Formula & Space group & Functional & Result \\
\hline
GeSi2C2Sn & P3m1 & PBEsol & unit cell volume 92.21 Å³; number of formula units Z 1; volume per atom 15.37 Å³ \\
Al₂Ga₃P₂Sb₃ & R3m, rhombohedral & HSE06 & unit cell volume (hexagonal axes, 30 atoms) 760.1 Å³ \\
LiMoOCl2F3 & P-1 & r²SCAN+rVV10 & unit cell volume (16 atoms) 241.3 Å³; volume per atom 15.08 Å³ \\
Mo3Ge2Si4 & I4/mmm & PBEsol & unit cell volume 248.0 Å³; number of formula units Z 2 \\
V4GaS8 & F-43m & r²SCAN & unit cell volume 913.8 Å³; number of atoms in the cell 52 \\
SnZrHfSe₆ & R3, rhombohedral & BEEF-vdW & unit cell volume (hexagonal axes, Z = 3) 777.0 Å³ \\
Ag₂Sc & I4/mmm, tetragonal & LAK & unit cell volume (Z = 2) 119.6 Å³ \\
BiK₃Cl₆ & Fm3̄m, cubic & r²SCAN & unit cell volume (Z = 4) 1417 Å³; volume per atom 35.41 Å³ \\
Al₄InN₂P₃ & R3m, rhombohedral & PBEsol & unit cell volume (hexagonal axes) 514.9 Å³; number of formula units Z 3 \\
Zn₂AgLa & Fm3̄m, cubic & r²SCAN & unit cell volume 331.1 Å³; number of atoms in the cell 16 \\
InLiSiS₄ & Imma, orthorhombic & r²SCAN+rVV10 & unit cell volume (Z = 4) 530.6 Å³; volume per atom 18.95 Å³ \\
TiHfPb₂O₆ & R3, rhombohedral & r²SCAN & unit cell volume (hexagonal axes) 400.2 Å³; number of formula units Z 3; volume per atom 13.34 Å³ \\